DFT results

| Compound | Symmetry | Method | Remark | Result |
|---|---|---|---|---|
| KBa₄LaIn₄O₁₂ | Cmmm | hybrid DFT (HSE06) | - | volume of the conventional unit cell (Z = 2) 730.0 Å³ |
| Mn₅Al₄Bi | P4/nmm | DFT (r2SCAN) | - | unit cell volume (20 atoms) 325.8 Å³ |
| TaAs | P6̄m2 | PET-MAD-S 1.6 (machine-learned potential) | - | unit cell volume (Z = 1) 34.70 Å³ |
| BaSiN₂ | Cmce | MS-PBEl | - | unit cell volume (Z = 8) 494.9 Å³ |
| Pb3CdS4 | R-3m | PET-OMat-S (machine-learned potential) | - | unit cell volume (hexagonal axes) 609.5 Å³; number of formula units Z 3 |
| ZrCo3B | Pm-3m | MACE-MPA-0 (machine-learned potential) | - | unit cell volume 58.37 Å³; number of formula units Z 1 |
| MnRhNiAl | Pmmm | DFT-PBEsol | - | unit cell volume (4 atoms) 50.47 Å³ |
| ZnBe2Te3 | Cmc21 | DFT (r2SCAN) | - | unit cell volume 587.0 Å³; number of formula units Z 4 |
| Li2LaSbTe3S | Pm | r2SCAN+D3(BJ)+SOC | - | volume of the unit cell 222.9 Å³; number of atoms in the cell 8; volume per atom 27.87 Å³ |
| Zr₃Nb₃Au₂ | R32 | MACE-MPA-0 (machine-learned potential) | - | unit-cell volume (hexagonal axes, Z = 3) 458.6 Å³ |
| K2SnNbO6 | Fm-3m | DFT (r2SCAN) | - | conventional cell volume 529.4 Å³; number of atoms in the cell 40; volume per atom 13.23 Å³ |
| FeNiB₂ | Amm2 | PET-OMat-S (machine-learned potential) | - | conventional cell volume 63.62 Å³; number of atoms in the cell 8; volume per atom 7.953 Å³ |
| ZnAl2S4 | Fd-3m | r2SCANh | - | volume of the unit cell (Z = 8) 1002 Å³; volume per atom 17.90 Å³ |
| Ca₂MgAu₂In₃ | Cm | DFT (r2SCAN) | - | cell volume V (16 atoms) 376.8 Å³; volume per atom 23.55 Å³ |
| TeMoO6 | P4mm | PET-OMAD-S (machine-learned potential) | - | conventional cell volume (8 atoms) 114.4 Å³ |
| NbSeS | P3̄m1 | r2SCAN+rVV10 | - | unit cell volume 125.9 Å³; number of formula units Z 2 |
| rock salt ZrB | Fm3̄m | PW91 | - | volume of the unit cell (8 atoms) 117.6 Å³ |
| WMoSe₆ | P4/mmm | PET-OMAD-S (machine-learned potential) | - | unit-cell volume 232.8 Å³; number of formula units Z 1 |
| Rh₃NiAl₄ | P4/mmm | SevenNet-0 (machine-learned potential) | - | volume of the conventional unit cell (8 atoms) 105.7 Å³; volume per atom 13.21 Å³ |
| laurite (RuS₂) | - | DFT (LDA) | - | unit cell volume 171.0 Å³; number of atoms in the cell 12 |
| IrMn3Ag2 | Pm | PET-OMat-S (machine-learned potential) | doubtful | conventional cell volume 94.65 Å³; number of atoms in the cell 6; volume per atom 15.78 Å³ |
| SrNb₃Sn₅ | P6/mmm | DFT (r2SCAN) | - | unit-cell volume (Z = 1) 224.1 Å³ |
| Zr2Mn3P | P63/mmc | DFT (r2SCAN) | - | conventional cell volume 184.4 Å³; number of atoms in the cell 12 |
| Ba₂ScV₃O₁₁ | P2₁/c | DFT (r2SCAN) | - | cell volume V 1019 Å³; number of formula units Z 4 |
| Sc₂Te₂Se | P3₁12 | r2SCAN+rVV10 | - | unit cell volume (30 atoms) 828.3 Å³ |
| Fe₆IrAl | C2/m | hybrid DFT (HSE06) | - | volume of the conventional unit cell (Z = 2) 206.2 Å³; volume per atom 12.89 Å³ |
| Sc₂MoO₆ | P4₂/mnm | r2SCAN+rVV10 | - | conventional cell volume 208.8 Å³; number of formula units Z 2; volume per atom 11.60 Å³ |
| Ta₂W₃CrC₆ | Cm | DFT-PBEsol | - | volume of the conventional unit cell (Z = 2) 247.7 Å³ |
| LiAgSe₂ | P2₁/c | r2SCAN+rVV10 | - | volume of the unit cell (Z = 4) 329.3 Å³; volume per atom 20.58 Å³ |
| AuSb | Fm3̄m | r2SCAN+SOC | - | unit cell volume 183.8 Å³; number of formula units Z 4 |
| NaLaTi₂Se₆ | Amm2 | MACE-MPA-0 (machine-learned potential) | - | unit cell volume (Z = 2) 509.8 Å³ |
| Ir₄CuB₂ | Immm | DFT (r2SCAN) | - | cell volume (14 atoms) 166.9 Å³ |